Simulation summary

According to r²SCAN, Sr3MgPtO6 in R-3c (at 300 K) has a lattice thermal conductivity (kL) of 5.3 W m⁻¹ K⁻¹, an isotopically pure κph of 5.3 W m⁻¹ K⁻¹, a lattice contribution to the thermal conductivity with 100 nm grains of 3.9 W m⁻¹ K⁻¹, a phonon thermal diffusivity of 2.1 mm²/s, an isochoric heat capacity per unit volume of 2.50 MJ/(m³ K) and a heat-capacity-weighted anharmonic linewidth-to-frequency ratio in percent of 1.9.
At the r²SCAN level, Be4SeO7 in F-43m shows a me* of 0.29 m_e.
At the r2SCAN+U level, the cesium strontium neptunium oxide Cs2Sr2NpO6 in C2/m shows a saturation magnetisation μ_0M_s of 0.050 T.
At the r2SCAN+rVV10 level, ScOF in Pmmn shows a distance to the convex hull of 63 meV atom⁻¹, an E_coh per atom of 6.72 eV atom⁻¹ and a mass density of 3.86 g/cm3.
At the r²SCAN level, the copper gold fluoride CuAuF4 in P-1 shows a formation energy per atom of -1.35 eV atom⁻¹.
At the r²SCAN level, the magnesium zinc fluoride MgZn2F6 in P42/mnm shows a zz component of the Mg electric-field-gradient tensor in its principal axis system of 0.65 ×10²¹ V/m², a (Vxx − Vyy)/Vzz at the Mg site of 0.26, a magnitude of the Mg quadrupole coupling constant of 3.13 MHz, a max. NQR freq. (Mg) of 0.926 MHz, a zz component of the Zn electric-field-gradient tensor in its principal axis system of 2.15 ×10²¹ V/m² and a (Vxx − Vyy)/Vzz at the Zn site of 0.00.
According to r²SCAN, intermetallic La6InGa5 in Immm has a reflectance at a wavelength of 450 nm of 62 %, a reflectance at a wavelength of 550 nm of 64 %, a reflectance at a wavelength of 633 nm of 58 % and a reflectance at a wavelength of 650 nm of 59 %.
According to r²SCAN, Y4Co3Cu in Pmm2 has a mass density of 5.87 g/cm3, an energy relative to competing phases of 54 meV atom⁻¹, an E_coh per atom of 4.41 eV atom⁻¹ and a DOS at the Fermi level of 0.56 per eV per atom.
At the r²SCAN level, the lithium americium chloride LiAmCl4 in I41/a shows an electron density-of-states effective mass of 7.3 m_e, an effective density of states in the conduction band at 300 K of 5e+20 per cm³, a spacing of the two lowest conduction bands in the spin channel of the CBM of 0.00 eV, an absolute energy difference between the majority- and minority-spin conduction band edges of 2.68 eV, a mh* of 6.8 m_e and a m*_DOS,h of 6.6 m_e.
At the r2SCAN+rVV10 level, CaLa2InN in P4/mmm shows an In 5p electron count per atom (filled states) of 2.7, an occupied In 5p band centre relative to EF of -0.88 eV, a N 2p electron count per atom (filled states) of 4.2 and an occupied N 2p band centre relative to EF of -2.76 eV.
At the r²SCAN level, the francium potassium fluoride Fr3KF4 in Cmmm shows an energy spacing of the two uppermost valence bands of 0.00 eV.
At the r²SCAN level, the manganese platinum silicide MnPt5Si in P4/mmm shows an avg. Bader charge (Mn) of 1.14 e, an avg. Bader charge (Pt) of -0.56 e and an avg. Bader charge (Si) of 1.65 e.
At the r²SCAN level, N at the O position paired with Al at the Mg position (NO–AlMg) in magnesium oxide MgO in Fm-3m (remark: Al_Mg–N_O(+4) may not be converged) shows an association energy for Al_{Mg}^• + N_{O}^••• ⇌ (Al_{Mg}-N_{O})^•••• (positive means attraction) of -0.63 eV.
According to r²SCAN, rock-salt CaO in Fm-3m has a compressional wave velocity vp of 8.19 km/s, a transverse sound velocity of 4.93 km/s and a Debye temp. of 677 K. Measurements on it find a longitudinal speed of sound of 7.933 km/s (rock salt, 273 K, Hill average of single-crystal constants, ultrasonic pulse), a transverse speed of sound of 4.928 km/s (rock salt, single crystal, 298 K, Hill average from single-crystal constants, ultrasonic pulse) and a Debye temperature of 674.4 K (rock salt, single crystal, 298 K, from elastic constants, Hill average from single-crystal constants).
According to r2SCAN+rVV10, Tl2CdNpS4 in P2/m has a distance to the convex hull of 24 meV atom⁻¹, an E_coh per atom of 3.97 eV atom⁻¹, a mass density of 7.32 g/cm3 and an E_form (SOC) of -1.017 eV atom⁻¹.
According to r²SCAN, the strontium silver silicide SrAgSi in I-4m2 has a B0 of 54 GPa.
According to HSE06 with spin–orbit coupling, mobile electrons in strontium hafnium zirconium oxide Sr4Hf3ZrO12 in P-1 has a maximum PF/τ at 300 K with a Seebeck coefficient of at least 100 μV/K in magnitude of 8.8 ×10¹⁰ W/(m K² s).
According to r²SCAN, AlPO4 in Cmcm has a cell length a of 5.109 Å, a lattice parameter b of 7.568 Å and a c-axis lattice parameter of 5.994 Å.
According to r²SCAN, γ-Ge3N4 in Fd-3m has a lattice vibrational free energy at 50 K of 86 meV atom⁻¹, a lattice vibrational free energy at 100 K of 86 meV atom⁻¹, a lattice vibrational free energy at 200 K of 81 meV atom⁻¹, a lattice vibrational free energy at 298 K of 70 meV atom⁻¹, a lattice vibrational free energy at 600 K of 5 meV atom⁻¹ and a lattice vibrational free energy at 1000 K of -133 meV atom⁻¹.
According to G₀W₀@r2SCAN, intermetallic Cu3Sn in P63/mmc has an inelastic lifetime τ of 2 eV electrons in the G0W0 approximation of 16.2 fs, an electron λ_inel (2 eV, G₀W₀) of 14.4 nm, an electron λ_inel (5 eV, G₀W₀) of 4.1 nm, a hot-hole lifetime at 2 eV (G0W0) of 20.7 fs and a G0W0 hole inelastic mean free path at 2 eV of 6.1 nm.
At the r²SCAN level, Tc2O2F3 in C2/c shows a Neel temperature of 135 K, a molecular-field ordering temperature of 548 K, a θCW of 199 K, a magnon bandwidth W of 360 meV and a fastest spin-wave speed of 28 km/s.
At the HSE06 with spin–orbit coupling level, mobile electrons in magnesium arsenide MgAs2 in I4122 shows a maximum S²σ/τ at 300 K of 8.4 ×10¹⁰ W/(m K² s), a maximum S²σ/τ at 600 K of 23 ×10¹⁰ W/(m K² s) and a maximum S²σ/τ at 900 K of 43 ×10¹⁰ W/(m K² s).
At the r²SCAN level, the scandium zinc silicide Sc4Zn3Si in R-3m shows a L* value of 77, an a* (CIELAB colour) of 0.00, a b* value of 2 and a C* value in CIELAB color space of 2.
At the PBEsol level, the (110) facet of intermetallic Y5AuCu4 in P4/mmm (d_slab = 9.8 Å) shows a D(E) averaged from about 0.2 eV below to about 0.2 eV above EF of 0.852 states/eV per atom.